Computed values

RuTiSr2O6 (I4/mmm, No. 139); HSE06 (remark: another spin order may be lower); net magnetic moment: 2.0 μB/formula unit
Ta9Rh2B8 (Immm); PBE; net magnetic moment: 0.00 μB/formula unit
AlCoFe (P63/mmc, No. 194); PBEsol (remark: another spin order may be lower); net magnetic moment: 3.07 μB/formula unit
lithium nickel dioxide (C2/m, No. 12); LDA (remark: other calculations of this phase find no net moment); net magnetic moment: 0.98 μB/formula unit
cadmium(II) selenide (P42/mnm, No. 136); HSE06; net magnetic moment: 0.00 μB/formula unit
CuLa8Ge5 (I-4, No. 82); r2SCAN; net magnetic moment: 0.00 μB/formula unit
tantalum(IV) telluride (R-3m, No. 166); r2SCAN+rVV10; net magnetic moment: 0.74 μB/formula unit
IrCo2Nb (Cmcm, No. 63); r2SCAN; net magnetic moment: 0.00 μB/formula unit
TlBiPo2 (R-3m); r2SCAN+rVV10; net magnetic moment: 0.00 μB/formula unit
GaVHf (Imma, No. 74); r2SCAN; net magnetic moment: 0.28 μB/formula unit
C12H24MnN6O2S4 (P21/c, No. 14); Hartree-Fock (remark: another spin order may be lower); net magnetic moment: 5.00 μB/formula unit
Mg2SiSe4 (I-4); r2SCAN; net magnetic moment: 0.00 μB/formula unit
NiMn (P2/m); r2SCAN (remark: doubtful: it relaxed to a cell whose proportions differ from the given one's by over 8%; another spin order may be lower); net magnetic moment: 4.49 μB/formula unit
PtLaPO (P-1, No. 2); r2SCAN+rVV10; net magnetic moment: 0.00 μB/formula unit
Al2KS2I3 (P-1, No. 2); PBE; net magnetic moment: 0.00 μB/formula unit
CuZr (P4/nmm, No. 129); r2SCAN; net magnetic moment: 0.00 μB/formula unit